orthorhombic iron diselenide (1 0 0), terminated by Se over Fe by DFT (r2SCAN) => outer atoms move out from slab middle (Se) -0.01 Å
Zr4SiC3 (P63/mmc), (10-12) surface, ending in half a plane of Zr over C, Si, half a plane of Zr, ZrC, half a plane of Zr, Zr, 2 C, C, Si, Zr, half a plane of Zr and ZrC by DFT (r2SCAN) => outer atoms move out from slab middle (Zr) -0.15 Å
Sr4As2O (I4/mmm), (101) surface, ending in half a plane of SrO over Sr by r2SCAN+rVV10 => outer atoms move out from slab middle (Sr) 0.03 Å, outer atoms move out from slab middle (O) -0.11 Å
WRh3 (P63/mmc), (10-10) surface, ending in 2 Rh over WRh by DFT (r2SCAN) => outer atoms move out from slab middle (Rh) -0.08 Å
TlTaS3 (1 0 0) (Pnma, no. 62), terminated by Tl (out of TlS) over S, a half-occupied layer of S, Ta, TlS, S (out of TlS) and Ta by DFT (r2SCAN) => outer atoms move out from slab middle (Tl) -0.34 Å
SrNi2Fe(PO4)3 (0 1 0) (Imma, no. 74), terminated by a half-occupied layer of O over a half-occupied layer of SrPO2, a half-occupied layer of O and NiO2 by r2SCAN+U => outer atoms move out from slab middle (O) -0.17 Å
Sr3MgGe2 (Ibam), (010) surface, ending in Sr over Ge by DFT (r2SCAN) => outer atoms move out from slab middle (Sr) -0.13 Å
CuSbSe (1 0 0) (Pnma, no. 62), terminated by CuSe over Sb by DFT (r2SCAN) => outer atoms move out from slab middle (Se) 0.05 Å, outer atoms move out from slab middle (Cu) -0.49 Å
Nb6RuPd (1 1 1) (Pm-3, no. 200), terminated by a half-occupied layer of Pd over 3 Nb by DFT (r2SCAN) => outer atoms move out from slab middle (Pd) -0.30 Å
Sr3Ag4Sb4 (1 0 0) (Immm, no. 71), terminated by Sr3Ag4Sb4 over Sr3Ag4Sb4 by r2SCAN+rVV10 => outer atoms move out from slab middle (Sr) -0.09 Å, outer atoms move out from slab middle (Ag) -0.20 Å, outer atoms move out from slab middle (Sb) 0.14 Å
Fe2TiO5 (ferric titanate) (C2/c, no. 15), (1 1 -2) slab, terminated by O over O by r2SCAN+U => outer atoms move out from slab middle (O) -0.10 Å
Zr5Ge3N (11-22) (P63/mcm, no. 193), terminated by Ge over 2 Zr by DFT (r2SCAN) => outer atoms move out from slab middle (Ge) -0.16 Å
Sm3Tl5 (1 1 1) (Cmcm, no. 63), terminated by Tl over Tl and Sm by DFT (r2SCAN) => outer atoms move out from slab middle (Tl) -0.14 Å
LiGaSi2O6 clinopyroxene (1 1 0) (C2/c, no. 15), terminated by O over GaO by DFT (r2SCAN) => outer atoms move out from slab middle (O) 0.10 Å
NaCl-type indium arsenide (1 1 0), terminated by InAs over InAs by DFT (r2SCAN) => outer atoms move out from slab middle (As) 0.04 Å, outer atoms move out from slab middle (In) -0.18 Å
PuTcB4 (Pbam), (010) surface, ending in 2 B over Pu by DFT (r2SCAN) => outer atoms move out from slab middle (B) -0.15 Å
ScWO4 (1 3 1) (Cmmm, no. 65), terminated by O over O and ScW by r2SCAN+U => outer atoms move out from slab middle (O) 0.17 Å
B35 CoSn (10-11), terminated by a half-occupied layer of Co over Sn by DFT (r2SCAN) => outer atoms move out from slab middle (Co) -0.21 Å
Zr2N (1 0 0) (P42/mnm, no. 136), terminated by Zr over N by DFT (r2SCAN) => outer atoms move out from slab middle (Zr) -0.23 Å
vlodavetsite (Ca2Al(SO4)2ClF2·4H2O), (1 0 0) slab, terminated by O over O2H2 by DFT (r2SCAN) => outer atoms move out from slab middle (O) -0.18 Å
YPdSn (0 0 1) (Pnma, no. 62), terminated by PdSn over Y by DFT (r2SCAN) => outer atoms move out from slab middle (Sn) 0.09 Å, outer atoms move out from slab middle (Pd) -0.26 Å
TaTe4 (tantalum tetratelluride) (P4/mcc, no. 124), (2 1 0) slab, terminated by Te over Te, a half-occupied layer of Te and Te by r2SCAN+rVV10 => outer atoms move out from slab middle (Te) -0.30 Å
Ba2GeO4 (barium orthogermanate) (P21/c, no. 14), (0 1 0) slab, terminated by a half-occupied layer of Ba2O2 over Ba, 2 O, GeO, GeO, 2 O, Ba and Ba2O2 by DFT (r2SCAN) => outer atoms move out from slab middle (Ba) -0.14 Å, outer atoms move out from slab middle (O) -0.13 Å
Ir2Zn2B (Cmcm), (010) surface, ending in 2 Zn over Zn by DFT (r2SCAN) => outer atoms move out from slab middle (Zn) -0.16 Å
LaCu (Pnma), (100) surface, ending in La over Cu by DFT (r2SCAN) => outer atoms move out from slab middle (La) -0.08 Å
C6H6Cl2FeN2S2 (C2/c), (100) surface, ending in H over C by r2SCAN+rVV10 => outer atoms move out from slab middle (H) 0.04 Å
DyCuGe (P63mc), (10-10) surface, ending in half a plane of Dy over CuGe by DFT (r2SCAN) => outer atoms move out from slab middle (Dy) -0.28 Å
Hg2SeS (P3m1), (11-20) surface, ending in Hg2SeS over Hg2SeS by r2SCAN+rVV10 => outer atoms move out from slab middle (Hg) -0.19 Å, outer atoms move out from slab middle (S) -0.13 Å, outer atoms move out from slab middle (Se) 0.16 Å
Ca2Zr3O8 (1 0 0) (C2/m, no. 12), terminated by Ca over 2 O by DFT (r2SCAN) => outer atoms move out from slab middle (Ca) -0.44 Å
Ni2Ge3O8 (1 1 0) (C2/m, no. 12), terminated by O over O and Ni by r2SCAN+U => outer atoms move out from slab middle (O) 0.05 Å
ZrSn2 (1 1 1) (Fddd, no. 70), terminated by Sn over Sn and Zr by DFT (r2SCAN) => outer atoms move out from slab middle (Sn) -0.19 Å
Ba2CoB6O12 (01-15) (R-3, no. 148), terminated by O over O and O by r2SCAN+U => outer atoms move out from slab middle (O) -0.28 Å